{"compound": "Sc2PtAuGa4", "space_group": "Amm2, #38", "method": "r2SCAN", "cell volume (Z = 2) [Å³]": 274.2}
{"compound": "SrAuZn2Ga", "space_group": "I4mm, #107", "method": "MACE-MPA-0 (machine-learned potential)", "cell volume (10 atoms) [Å³]": 216.0}